compound	space group	system	method	electron deformation potential [eV]
triclinic yttrium copper telluride Y$_7$Cu$_3$Te$_{12}$	P1, no. 1	-	strained cells' levels (r2SCAN, without spin-orbit coupling)	2.2
triclinic ScSe$_2$Te$_2$Y	P$\bar{1}$, no. 2	temperature: 600, bands: hse06, carriers: electrons, doping: 19	strained cells' levels (r2SCAN, without spin-orbit coupling)	4.4
monoclinic Se$_2$Te	C2, no. 5	-	strained cells' levels (r2SCAN, without spin-orbit coupling)	3.4
tetragonal thallium copper sulfide TlCuS	P4/nmm, no. 129	temperature: 900, bands: hse06, carriers: electrons, doping: 19	strained cells' levels (r2SCAN, without spin-orbit coupling)	1.6